Simulation summary

Sr$_2$SnS$_4$ in No. 40, calculated at 300 K; r²SCAN+rVV10; frequency below which heat is carried in 100 nm grains (50%) 47 cm-1; frequency below which heat is carried in 100 nm grains (90%) 153 cm-1
Sc$_4$Pt in No. 87; DFT-r2SCAN; electrons per atom (filled shells, Sc 3d) 1.9; band centre from the Fermi level (filled shells, Sc 3d) -1.46 eV; electrons per atom (filled shells, Pt 5d) 9.0; band centre from the Fermi level (filled shells, Pt 5d) -4.08 eV
Mg$_3$AgAu$_4$ in No. 123; DFT-r2SCAN (remark: metallic, and in good metals electrons carry most of the heat); bulk over shear modulus 4.28; longitudinal sound speed 3.36 km/s; transverse sound speed 1.42 km/s; mean sound speed 1.61 km/s; Debye temperature 184 K; minimum lattice thermal conductivity 0.51 W/(m K)
RuSiO5 in P1; r²SCAN+rVV10; formation energy -1.8 eV per atom
Ag$_6$In in No. 148; DFT-r2SCAN; volume 18 Å³ per atom
La6In2NO in Fm-3m; DFT-PBEsol (remark: doubtful: differences from other cells or methods may come from unequal k-meshes, smearings or other settings); mean linear thermal expansion coefficient at 300 K 9.219 10⁻⁶/K; mean Grüneisen parameter at 300 K 1.282
Sr$_6$Rh$_2$Sn in No. 71; DFT-r2SCAN; states at the Fermi level per eV per atom of its element (Sr 4d) 0.24; states at the Fermi level per eV per atom of its element (Rh 4d) 0.22; states at the Fermi level per eV per atom of its element (Sn 5s) 0.015; states at the Fermi level per eV per atom of its element (Sn 5p) 0.28
V$_8$Cr$_2$Co in No. 12; DFT-r2SCAN; mean Bader charge (V) 0.32 e; mean Bader charge (Cr) -0.56 e; mean Bader charge (Co) -1.42 e